DFT results

crystal  space group  functional  unit cell volume (Z = 2) [Å³]
SrRhAs  P6_3/mmc, no. 194  LDA  131.4